{"formula": "pyrite-type rhodium diselenide", "xc": "LDA", "spin moment of Rh [μB]": 0.00}